Simulation summary

When IrFe$_{5}$ (P$\bar{6}$2m) is calculated with r²SCAN, the unit cell volume (Z = 1) is 76.14 Å³.

When Nb$_{2}$TaBaO$_{6}$ (Amm2) is calculated with MACE-MPA-0 (machine-learned potential), the unit cell volume (Z = 2) is 273.6 Å³.

When Ag$_{8}$Ti (I4/mmm) is calculated with PBEsol, the unit cell volume (18 atoms) is 300.0 Å³.

We ran r²SCAN+rVV10 on ZrInCuTe$_{4}$ (Pm) and found that its unit cell volume (14 atoms) is 422.8 Å³.

When MnPd$_{6}$O$_{8}$ (Fm$\bar{3}$m) is calculated with PBE, the unit cell volume is 719.0 Å³ and the number of atoms in the cell is 60.

When Ge$_{2}$TaO$_{6}$ (Pc) is calculated with r²SCAN, the unit cell volume is 798.5 Å³ and the number of atoms in the cell is 72.

When InSe2 (C2/m) is calculated with r²SCAN+D3(BJ), the unit cell volume (Z = 4) is 313.7 Å³.

When TaZrS$_{2}$Te$_{2}$ (P3m1) is calculated with rev-vdW-DF2, the unit cell volume is 145.4 Å³ and the number of atoms in the cell is 6.

When Bi$_{2}$La (Cmce) is calculated with PBEsol, the unit cell volume (Z = 8) is 763.1 Å³.

When NbPuCsO$_{6}$ (Imma) is calculated with r²SCAN, the unit cell volume is 621.4 Å³ and the number of atoms in the cell is 36.

We ran r²SCAN on TaW (Fd-3m) and found that its unit cell volume is 268.2 Å³, its number of formula units Z is 8 and its volume per atom is 16.76 Å³.

When Fe3Ga (Immm) is calculated with CHGNet 0.3.0 (machine-learned potential), the unit cell volume (8 atoms) is 95.20 Å³.